Computed values

InGa2AlP2N2 in P2, +1% uniaxial strain along [010]; r2SCAN meta-GGA; distance from P to its farthest first-shell neighbor 2.433 Å; average lateral strain -0.337 %